r2SCAN + SOC predicts that valence-band holes in chalcopyrite silver gallium telluride (remark: The undoped crystal's own electrons and holes change the coefficient by 10 μV/K or more up to 10¹⁸ per cm³ at 900 K, and the second set's often at heavier doping and lower temperature too. Those values hang on the gap, and on giving electrons and holes the same relaxation time. r2SCAN usually makes a gap too narrow. HSE06 gives these bands a gap of 1.05 eV) has a Seebeck coefficient at 600 K and a carrier concentration of 1e+18 cm⁻³ of 515 uV/K, a Seebeck coefficient at 600 K and a carrier concentration of 1e+19 cm⁻³ of 325 uV/K, a Seebeck coefficient at 600 K and a carrier concentration of 1e+20 cm⁻³ of 166 uV/K and a Seebeck coefficient at 600 K and a carrier concentration of 1e+21 cm⁻³ of 61 uV/K.
r²SCAN predicts that monoclinic Au3Mn2 (space group C2/m) has a net spin moment of 0.00 μB per atom.
HSE predicts that CaScCu2Al2 (space group P-3m1) has an elastic stiffness coefficient c33 of 92.88 GPa, an elastic stiffness coefficient c44 of 29.50 GPa, a Poisson's ratio (Voigt–Reuss–Hill average) of 0.222, a speed of sound (longitudinal, polycrystalline) of 5.592 km/s, a polycrystalline transverse sound velocity of 3.344 km/s and a θD from the mean sound velocity of 408.7 K.
r²SCAN gives orthorhombic PbZn5La2 (space group Cmcm) a ρλ along the worst axis of 51.8 ×10⁻¹⁶ Ω m².
HSE06 + SOC gives n-type carriers in orthorhombic CdYCsSe3 (space group Cmcm) a highest power factor normalised by the relaxation time at 300 K with a Seebeck coefficient of magnitude no less than 100 microvolts per K of 6.8 ×10¹⁰ W/(m K² s) and a highest power factor normalised by the relaxation time at 600 K with a Seebeck coefficient of magnitude no less than 100 microvolts per K of 22 ×10¹⁰ W/(m K² s).
r2SCAN+rVV10 gives MnZrSe3 (space group P21/m) (at 600 K) a lattice contribution to the thermal conductivity along a within one grain of size 100 nm of 0.56 W/m-K, a b-axis lattice thermal conductivity of a single 100 nm grain of 1.2 W/m-K and an intragrain lattice thermal conductivity along c for a grain size of 100 nm of 0.73 W/m-K.
r²SCAN gives monoclinic Au6PdSc (space group C2/m) a bulk modulus of 148 GPa.
r²SCAN gives tetragonal CuTiZr (space group I4mm) a Zr 4d projected DOS at the Fermi level (states/eV per Zr atom) of 0.46, a Ti 3d projected DOS at the Fermi level (states/eV per Ti atom) of 0.53 and a Cu 3d projected DOS at the Fermi level (states/eV per Cu atom) of 0.068.
r2SCAN with HSE06 band edges predicts that a Cl substitutional on O (ClO) in lithium niobate-type magnesium titanate (in the growth that favours it most) (remark: further charges may be stable) has an energy of defect formation with the Fermi level at the gap centre of 0.94 eV.
r²SCAN gives orthorhombic SnIr2Sb (space group Pmc21) (remark: metallic, and in good metals electrons carry most of the heat) a B/G ratio of 2.35, a longitudinal elastic wave velocity (vl) of 4.13 km/s, a transverse elastic wave velocity vt of 2.15 km/s, a vm of 2.41 km/s, a Debye temperature TD of 269 K and a κ_min of 0.66 W/m-K.
r²SCAN predicts that orthorhombic Ga9Ir3Eu2 (space group Cmcm) has a volume of 17.1 Å³ per atom.
r²SCAN gives tetragonal Ru4TiHf5 (space group P4/mmm) an EFG Vzz (Ti) of 3.99 ×10²¹ V/m², a ηQ(Ti) of 0.00, a Ti quadrupolar coupling constant CQ (absolute value) of 23.8 MHz and a highest Ti NQR frequency of 5.10 MHz.